FeSeS (Pmn2_1, no. 31) was studied in PBE+rVV10L, where its volume of the unit cell (Z = 2) equals 89.65 Å³.
Within PET-OMat-S (machine-learned potential), t-Te (remark: doubtful: it relaxed to a cell whose proportions differ from the given one's by over 8%) is found to have a volume of the unit cell (3 atoms) of 105.6 Å³ and a volume per atom of 35.20 Å³.
LaVO2(IO3)4·H2O (P2_1, no. 4) was studied in DFT-r2SCAN, where its volume of the unit cell equals 647.7 Å³ and its number of formula units Z equals 2.
V10Ge5C6 (P-6m2, no. 187) was studied in DFT-r2SCAN, where its volume of the unit cell equals 241.9 Å³ and its number of atoms in the cell equals 21.
Within r2SCANh, Li3BN2 (I41/amd) is found to have a volume of the unit cell (48 atoms) of 440.2 Å³.
Within r2SCAN+rVV10, TlZnBr3 (P1) is found to have a volume of the unit cell of 309.4 Å³ and a number of atoms in the cell of 10.
Within PET-OMat-S (machine-learned potential), ZrPt7Si5Ge3 (Pm) is found to have a volume of the unit cell of 263.3 Å³ and a number of formula units Z of 1.
Within BLYP, TaFeNi2 (P4/mmm) is found to have a volume of the unit cell of 51.33 Å³ and a number of atoms in the cell of 4.
Within r2SCAN+U, CrTiSiO5 (P-1) is found to have a volume of the unit cell of 334.7 Å³ and a number of formula units Z of 4.
YC (C2/m) was studied in DFT-r2SCAN, where its volume of the unit cell equals 290.1 Å³ and its number of formula units Z equals 8.
Within r2SCAN+rVV10, Ca3Ni2Sn7 (Cmmm, no. 65) is found to have a volume of the unit cell of 570.7 Å³, a number of atoms in the cell of 24 and a volume per atom of 23.78 Å³.
Within PET-OMat-S (machine-learned potential), YRhAu2 (I4/mmm, no. 139) is found to have a volume of the unit cell of 148.2 Å³ and a number of formula units Z of 2.
Ta55Sb8Se10 (I4/mmm, no. 139) was studied in DFT-r2SCAN, where its volume of the unit cell equals 2857 Å³, its number of atoms in the cell equals 146 and its volume per atom equals 19.57 Å³.
Within DFT-r2SCAN, RuIrF6 (R-3, no. 148) is found to have a volume of the unit cell (hexagonal axes) of 292.3 Å³ and a number of formula units Z of 3.
Ta8W3Re5S2 (P4mm) was studied in r2SCAN+rVV10, where its volume of the unit cell equals 293.2 Å³, its number of atoms in the cell equals 18 and its volume per atom equals 16.29 Å³.
ZnFe2O4 (Imma) was studied in r2SCAN+U, where its volume of the unit cell (Z = 4) equals 297.9 Å³.
Pd5TlSe (P4/mmm, no. 123) was studied in DFT (LDA), where its volume of the unit cell (Z = 1) equals 111.8 Å³.
BaSc2FeO6 (R-3, no. 148) was studied in CHGNet 0.3.0 (machine-learned potential), where its volume of the unit cell (hexagonal axes, Z = 3) equals 429.3 Å³.
Within DFT-HSE06, CuPO3 (I-4) is found to have a volume of the unit cell of 906.8 Å³ and a number of formula units Z of 8.
Zr2Al (Amm2, no. 38) was studied in r2SCAN+D3(BJ), where its volume of the unit cell equals 249.0 Å³ and its number of formula units Z equals 4.
Sr2ScNbO6 (Fm-3m, no. 225) was studied in DFT-HSE06, where its volume of the unit cell equals 526.6 Å³, its number of formula units Z equals 4 and its volume per atom equals 13.17 Å³.
Na2AgI2Cl (Immm, no. 71) was studied in DFT-PBEsol, where its volume of the unit cell equals 334.7 Å³ and its number of atoms in the cell equals 12.
ordered PbZr0.5Ti0.5O3 (P4mm, no. 99) was studied in PET-MAD-S 1.6 (machine-learned potential), where its volume of the unit cell (10 atoms) equals 136.1 Å³.
Within DFT-r2SCAN, B1 YbTe is found to have a volume of the unit cell of 247.1 Å³, a number of formula units Z of 4 and a volume per atom of 30.89 Å³.
Within r2SCAN+rVV10, Ra2HgBi2 (Cmc21) is found to have a volume of the unit cell (Z = 4) of 840.8 Å³ and a volume per atom of 42.04 Å³.
Within DFT-PBEsol, HfTi2SiO8 (Cmm2, no. 35) is found to have a volume of the unit cell of 245.1 Å³, a number of formula units Z of 2 and a volume per atom of 10.21 Å³.
KCdAs (P6_3/mmc, no. 194) was studied in r2SCAN+rVV10, where its volume of the unit cell (6 atoms) equals 173.7 Å³ and its volume per atom equals 28.95 Å³.
Within MACE-MPA-0 (machine-learned potential), TiNbN2 (C2/m, no. 12) is found to have a volume of the unit cell of 244.8 Å³ and a number of formula units Z of 6.
ordered CdTe0.5S0.5 (P4/mmm, no. 123) was studied in SevenNet-l3i5 (machine-learned potential), where its volume of the unit cell (4 atoms) equals 99.96 Å³.
wurtzite InP (P6_3mc, no. 186) was studied in DFT-PBEsol, where its volume of the unit cell equals 101.5 Å³ and its number of formula units Z equals 2.
Within PET-OMat-S (machine-learned potential), CdCoSeTe (Cm, no. 8) is found to have a volume of the unit cell of 224.4 Å³ and a number of atoms in the cell of 8.
Bi14PdBr16 (P-1, no. 2) was studied in r2SCAN+rVV10, where its volume of the unit cell (Z = 1) equals 1068 Å³ and its volume per atom equals 34.45 Å³.